crystal  space group  system  theory  remark  result  experimental value
TiV3C  Pnma  -  r²SCAN  -  states at the Fermi level 0.68 per eV per atom  -
In8Te  P-3m1  -  r2SCAN+rVV10  -  shear modulus 15 GPa; Young's modulus 40 GPa  -
TaRhGa  P-6m2  -  r²SCAN  -  mean Bader basin volume (Ta) 14.2 Å³; mean Bader basin volume (Rh) 17.6 Å³; mean Bader basin volume (Ga) 13.7 Å³  -
Ba3CoRu2O9  P-3m1  -  r2SCAN+U  -  rms displacement at 298 K (O, c) 0.081 Å; rms displacement at 298 K (O, perpendicular to c) 0.081 Å  -
HfSnTe4  P3m1  -  r2SCAN+rVV10  -  density of states within about 0.2 eV of the Fermi level 0.238 states/eV per atom  -
Ni6CuZn5  Immm  -  r²SCAN  -  resistivity times mean free path along worst axis 16.2 ×10⁻¹⁶ Ω m²  -
Tl2YPuO6  Fm-3m  -  r2SCAN shifted to the HSE06 gap  -  direct absorption at 589 nm 2.0 per μm; efficiency of an ideal solar cell 0.5 μm thick by direct absorption 20.8 %  -
SrScRh6B4  Pmmm  -  r²SCAN  -  field gradient Vzz (Sr) 18.5 ×10²¹ V/m²; field gradient's asymmetry (Sr) 0.08; quadrupole coupling size (Sr) 136 MHz; highest NQR line (Sr) 22.7 MHz; field gradient Vzz (Sc) -1.17 ×10²¹ V/m²; field gradient's asymmetry (Sc) 0.99  -
Ba2HoNbO6  Fm-3m  electrons as charge carriers  r2SCAN with spin–orbit coupling  -  Seebeck coefficient at 900 K (doping 1e+18 per cm³) -773 μV/K; Seebeck coefficient at 900 K (doping 1e+19 per cm³) -575 μV/K; Seebeck coefficient at 900 K (doping 1e+20 per cm³) -376 μV/K; Seebeck coefficient at 900 K (doping 1e+21 per cm³) -180 μV/K  -
HfTaSe4  P21/m  -  r2SCAN+rVV10  -  exfoliation energy 22.0 meV/Å²  -
ordered W0.375Mo0.625  Amm2  -  r²SCAN  -  reflectance (450 nm) 58 %; reflectance (550 nm) 57 %; reflectance (633 nm) 59 %; reflectance (650 nm) 58 %  -
MgHgZn2S4  I-42m  Pm_Hg defect, Δμ at the growth limit of lowest defect ΔHf  r2SCAN with HSE06 band edges  further charges may be stable  formation energy with Fermi level in mid gap 1.33 eV  -
Fe3Al2Si3  P-1  Mo_Al defect (13-fold site), sublattice concentration 1/8  PBEsol+SOC  -  largest orbital moment on one atom, in size 0.009 μB  -
Gd3Si2S8Br  C2/c  -  r²SCAN  -  energy above hull 4 meV/atom; cohesive energy 4.98 eV/atom; density 4.55 g/cm³  density 4.632 g/cm³ (single crystal, calculated from X-ray cell)
ScBi3As4  P4/mmm  -  r2SCAN+rVV10  -  volume 23.9 Å³/atom  -
La2PdIrGa4  Amm2  -  r²SCAN  -  lowest optical phonon at the zone centre (negative if imaginary) 61.90 cm⁻¹  -